Computed values

C2H5IN6PbS in P21/c, monoclinic
functional: r2SCAN+rVV10
stiffness matrix element C44: 4.0 GPa
stiffness matrix element C55: 9.1 GPa
stiffness matrix element C66: 7.7 GPa
stiffness matrix element C15: -5.5 GPa
stiffness matrix element C25: -1.8 GPa
stiffness matrix element C35: 3.8 GPa

CaZn(SO4)2 in C2/m, monoclinic, holes
functional: r2SCAN+SOC
absolute Seebeck coefficient S(T = 900 K) at doping level N = 1e+18 cm⁻³: 844 μV/K
absolute Seebeck coefficient S(T = 900 K) at doping level N = 1e+19 cm⁻³: 646 μV/K
absolute Seebeck coefficient S(T = 900 K) at doping level N = 1e+20 cm⁻³: 448 μV/K
absolute Seebeck coefficient S(T = 900 K) at doping level N = 1e+21 cm⁻³: 257 μV/K